[GFN1-xTB (tight binding)] B2NAs (P-6m2) (remark: doubtful: it relaxed to a cell whose proportions differ from the given one's by over 8%): unit cell volume = 49.25 Å³, number of formula units Z = 1, volume per atom = 12.31 Å³
[PET-OMat-S (machine-learned potential)] RuNb7Ta (Imm2): unit cell volume = 319.4 Å³, number of formula units Z = 2
[MACE-MPA-0 (machine-learned potential)] rock-salt InSe (Fm-3m): conventional cell volume = 211.8 Å³, number of atoms in the cell = 8, volume per atom = 26.48 Å³
[DFT-PBEsol] Ba3SiO5 (I4/mcm): unit cell volume (36 atoms) = 584.8 Å³
[SevenNet-0 (machine-learned potential)] InZr2C MAX phase: unit cell volume (8 atoms) = 148.6 Å³
[r2SCAN+rVV10] Ga2Ag2TeS3 (C2): volume of the conventional unit cell = 370.4 Å³, number of formula units Z = 2, volume per atom = 23.15 Å³
[LAK] NbTaHfC3 (I4mm): cell volume (12 atoms) = 142.2 Å³
[DFT-r2SCAN] SrAgGeNbO6 (R3): conventional cell volume (hexagonal axes) = 347.4 Å³, number of atoms in the cell = 30, volume per atom = 11.58 Å³